Compound  Symmetry  Theory  Remark  Magnetic moment per formula unit [μB]
TaCo2  Fd-3m  DFT (PBEsol)  -  0.57
SrAg(SeO3)2  C2/c  DFT (r2SCAN)  -  0.00
perovskite-type GdRh$_3$B  -  DFT (r2SCAN)  -  6.34
AgCdBS$_3$  Cc  r2SCAN+rVV10  -  0.00
ScZrCoZn  P4mm  hybrid DFT (HSE06)  other calculations of this phase find no net moment  0.92
Sr4CaCl10  Immm  r2SCAN+rVV10  -  0.00
RbMgRhI$_6$  Imma  r2SCAN+rVV10  -  0.00
LaNi$_5$Sb$_3$  Cmcm  DFT (r2SCAN)  -  0.00
Y$_3$TiO  Pm$\bar{3}$m  DFT (PBEsol)  another spin order may be lower  0.71
Sr$_2$NiH$_6$  I4/mmm  DFT (r2SCAN)  -  0.00
Sc$_4$S$_3$  Cmmm  DFT (r2SCAN)  -  0.00
BaAg$_2$MnO$_6$  C2/m  DFT (r2SCAN)  -  0.00
Fe$_2$CuAuP$_2$  P4mm  r2SCAN+rVV10  -  0.00
Dy$_2$CdTe$_4$  Fd$\bar{3}$m  r2SCAN+rVV10  4f moments left out  0.00
NaLa2FeO6  R-3  DFT (PBEsol)  other calculations of this phase find no net moment  3.0
Ti$_2$VAl  Cmcm  DFT (r2SCAN)  -  1.9
LiGa(CO$_3$)$_2$  R$\bar{3}$  DFT (r2SCAN)  -  0.00
Hf$_{15}$TaO$_{32}$  P1  DFT (r2SCAN)  the magnetic order is undecided  1.00
RbNiCl$_3$ (rubidium nickel trichloride)  Pm$\bar{3}$m  DFT (r2SCAN)  -  0.00
Pb$_2$S  P4/nmm  r2SCAN+rVV10  -  0.00
K$_5$Ti$_3$O$_6$F$_5$  P2$_1$/m  r2SCAN+rVV10  -  0.00
BaZn2Si2O7  Cmcm  DFT (r2SCAN)  -  0.00
full-Heusler ScAu$_2$Al  -  DFT (r2SCAN)  -  0.00
ScSbO$_4$  Pmmm  DFT (r2SCAN)  -  0.00